{"compound": "Nb4AsP3", "space_group": "P1", "method": "LDA", "unit cell volume [Å³]": 252.5, "number of formula units Z": 2}
{"compound": "Zr2TiPd2Si3", "space_group": "No. 36", "method": "r²SCAN", "volume of the unit cell (32 atoms) [Å³]": 519.5}
{"compound": "YNi2Si2", "space_group": "I4/mmm", "method": "PET-OMAD-S (machine-learned potential)", "conventional cell volume [Å³]": 145.7, "number of atoms in the cell": 10}
{"compound": "2H-TaS2", "space_group": "P63/mmc", "method": "r2SCAN+D3(BJ)", "unit-cell volume [Å³]": 117.3, "number of atoms in the cell": 6}
{"compound": "BaMgCu2", "space_group": "No. 166", "method": "GGA-PBEsol", "unit cell volume (hexagonal axes, Z = 3) [Å³]": 285.8}
{"compound": "Cd3AsI3", "space_group": "Pmm2", "method": "r2SCAN+rVV10", "cell volume (Z = 1) [Å³]": 254.5}
{"compound": "V6PtNi", "space_group": "No. 200", "method": "HSE12", "cell volume V [Å³]": 102.9, "number of formula units Z": 1}
{"compound": "C15 YNi2", "method": "vdW-DF2", "volume of the unit cell [Å³]": 390.3, "number of formula units Z": 8, "volume per atom [Å³]": 16.26}
{"compound": "Ge2SiO6", "space_group": "P312", "method": "r2SCAN+rVV10", "unit-cell volume (Z = 1) [Å³]": 77.40}
{"compound": "NbC", "space_group": "No. 194", "method": "PET-OMAD-S (machine-learned potential)", "cell volume (Z = 2) [Å³]": 51.75, "volume per atom [Å³]": 12.94}
{"compound": "Ir2CoPtGe4Si4", "space_group": "No. 10", "method": "PET-OMat-S (machine-learned potential)", "unit cell volume [Å³]": 195.0, "number of atoms in the cell": 12}
{"compound": "ZrTi5N", "space_group": "Cm", "method": "r²SCAN", "conventional cell volume (14 atoms) [Å³]": 228.6}
{"compound": "La2NiAl4Ge2", "space_group": "No. 139", "method": "GGA-PBEsol", "unit cell volume [Å³]": 354.8, "number of atoms in the cell": 18}
{"compound": "ordered In0.5Al0.5Sb", "space_group": "No. 115", "method": "PBEsol+D3(BJ)", "conventional cell volume (4 atoms) [Å³]": 122.3}
{"compound": "Na2P2S6", "space_group": "No. 11", "method": "r²SCAN", "cell volume V [Å³]": 482.0, "number of atoms in the cell": 20}
{"compound": "CsTlVF6", "space_group": "No. 74", "method": "PBE+U", "unit-cell volume [Å³]": 739.8, "number of formula units Z": 4}
{"compound": "beta-PbO2", "space_group": "No. 136", "method": "r²SCAN", "cell volume (6 atoms) [Å³]": 85.10, "volume per atom [Å³]": 14.18}
{"compound": "hexagonal FeGe", "space_group": "P6/mmm", "method": "GGA-PBE", "unit-cell volume (6 atoms) [Å³]": 86.64, "volume per atom [Å³]": 14.44}
{"compound": "ordered In0.75Al0.25Bi", "space_group": "No. 156", "method": "RPBE", "cell volume V [Å³]": 321.1, "number of atoms in the cell": 8, "volume per atom [Å³]": 40.14}
{"compound": "johannsenite (CaMnSi2O6)", "method": "r2SCAN+U", "conventional cell volume [Å³]": 462.8, "number of atoms in the cell": 40}
{"compound": "In3Ga5Te3Se5", "space_group": "P3m1", "method": "PET-OMat-S+D3(BJ) (machine-learned potential)", "unit-cell volume [Å³]": 451.7, "number of formula units Z": 1, "volume per atom [Å³]": 28.23}
{"compound": "TiW2MoSi8", "space_group": "No. 65", "method": "r2SCAN+SOC", "volume of the unit cell (Z = 2) [Å³]": 324.2}
{"compound": "B3 BeTe", "method": "PBEsol+D3", "unit cell volume [Å³]": 173.7, "number of formula units Z": 4}
{"compound": "Te", "space_group": "No. 76", "method": "PET-MAD-S 1.6+D3(BJ) (machine-learned potential)", "volume of the conventional unit cell [Å³]": 140.1, "number of atoms in the cell": 4}